First-principles data

crystal & symmetry & method & remark & result \\
\hline
K$_2$Se$_3$Sn & C2/m & r²SCAN & - & unit cell volume 830.4 Å³; number of atoms in the cell 24 \\
YZn$_5$ & P6/mmm & PET-OMAD-S (machine-learned potential) & - & unit cell volume (6 atoms) 97.38 Å³ \\
Cd$_2$O$_3$Sr & Cmmm & HSE12s & - & unit cell volume 193.2 Å³; number of atoms in the cell 12; volume per atom 16.10 Å³ \\
GaInO$_4$Zn & R3m & GGA-PBEsol & - & volume of the unit cell (hexagonal axes, 21 atoms) 245.9 Å³ \\
AmEu$_3$Mn$_2$O$_8$ & Amm2 & r²SCAN+U & - & unit-cell volume (28 atoms) 362.9 Å³ \\
C$_{10}$H$_8$Br$_2$Cl$_2$Bi$_2$Pt & P$\bar{1}$ & rVV10 & - & unit cell volume 366.0 Å³; number of formula units Z 1 \\
Hf$_2$KO$_6$Sc & Amm2 & PW91 & - & unit cell volume 279.8 Å³; number of atoms in the cell 20 \\
Ir4Sb4SeS3 & R3 & r²SCAN & - & unit cell volume (hexagonal axes) 686.1 Å³; number of formula units Z 3 \\
AlCo$_3$U$_2$ & P6$_3$/mmc & r²SCAN & - & unit cell volume 170.5 Å³; number of atoms in the cell 12 \\
HgI & P6$_3$/mmc & HSE06+D3 & - & cell volume (8 atoms) 286.0 Å³; volume per atom 35.75 Å³ \\
Al$_4$Cu$_2$Ni$_3$Pt & P3m1 & GGA-PBEsol & - & unit-cell volume (Z = 1) 136.2 Å³; volume per atom 13.62 Å³ \\
HgMgS$_3$Zn & Imm2 & r²SCAN & - & unit cell volume (12 atoms) 271.4 Å³ \\
LaPRu$_2$Si & I4mm & mBEEF & - & unit cell volume (Z = 2) 170.1 Å³ \\
AlO$_2$Rb & Fd$\bar{3}$m & PET-OMAD-S (machine-learned potential) & - & cell volume 521.8 Å³; number of atoms in the cell 32 \\
MgCrO4 & C2/m & r²SCAN & - & unit cell volume (Z = 8) 592.3 Å³; volume per atom 12.34 Å³ \\
ordered Ta$_{0.5}$Nb$_{0.5}$VO$_5$ & Pm & GGA-PBEsol & doubtful: it relaxed to a cell whose proportions differ from the given one's by over 8% & unit cell volume 216.3 Å³; number of atoms in the cell 14; volume per atom 15.45 Å³ \\